| Crystal | Space group | System | Method | Result | experiment |
|---|---|---|---|---|---|
| orthorhombic KCuO$_2$ (110)/monoclinic Bi$_2$Se$_3$O$_{10}$ (110) heterostructure | - | - | r²SCAN+rVV10 with HSE06 band edges | valence offset (film less substrate) 1.12 eV | - |
| In$_{0.125}$Al$_{0.375}$Ga$_{0.5}$As$_{0.125}$P$_{0.875}$/AlP interface on GaP(001) | - | - | HSE06 with spin–orbit coupling | electron barrier from the first layer into the second -0.332 eV; hole barrier from the first layer into the second 0.551 eV; computed first layer's gap 1.985 eV; computed second layer's gap 2.204 eV | - |
| Ba$_2$LaC$_3$O$_9$F (001) | P2$_1$/m, monoclinic | top layer BaF, then 2 O | DFT-r2SCAN | outer atoms move out from slab middle (Ba) -0.26 Å; outer atoms move out from slab middle (F) -0.11 Å | - |
| Rh$_5$VZr$_2$ | Pbam, orthorhombic | - | DFT-r2SCAN | electrons per atom (filled shells, Zr 4d) 2.9; band centre from the Fermi level (filled shells, Zr 4d) -3.21 eV; electrons per atom (filled shells, V 3d) 3.7; band centre from the Fermi level (filled shells, V 3d) -2.58 eV; electrons per atom (filled shells, Rh 4d) 8.3; band centre from the Fermi level (filled shells, Rh 4d) -2.95 eV | - |
| InHgS | C2/m, monoclinic | - | r²SCAN+rVV10 | electron mass (at 4° from c) 0.29 m_e; electron mass (along b) 0.37 m_e; electron mass (at 4° from the normal to the bc plane) 0.79 m_e | - |
| SnLaO | P4/nmm, tetragonal | - | DFT-r2SCAN | shear modulus 28.5 GPa; Young's modulus 74.8 GPa; Poisson ratio 0.31; density 6.46 g/cm³; hydrostatic bulk modulus 66.8 GPa; universal anisotropy index 1.0 | - |
| Zr3TiN4 | Pm-3m | neutral N vacancy, N-rich | DFT-r2SCAN | defect formation energy 3.28 eV | - |
| La2ScGaO6 | C2/m | - | SevenNet-l3i5 (machine-learned potential) | shear modulus (Hill average) 65.81 GPa; Young's modulus (Hill average) 173.0 GPa; Poisson's ratio (Hill average) 0.315; longitudinal speed of sound in a polycrystal 6.207 km/s; transverse speed of sound in a polycrystal 3.228 km/s; elastic Debye temperature 459.2 K | - |
| SnGa$_2$Mg$_2$ | P4/mbm, tetragonal | - | DFT-r2SCAN | states at Fermi level with spin-orbit coupling 0.35 per eV per atom | - |
| NiTiO3 | P1 | - | r²SCAN+U | energy above hull 16 meV/atom; density 5.07 g/cm³ | NiTiO3 (hexagonal, R-3): density 5 g/cm³ (298 K) |
| Sn$_3$SbTe$_4$ | I4/mmm, tetragonal | - | r²SCAN+rVV10 | bulk modulus 48 GPa | - |
| RuZnSi₄ | I4/mcm, No. 140 | - | DFT-r2SCAN | states at the Fermi level 0.067 per eV per atom | - |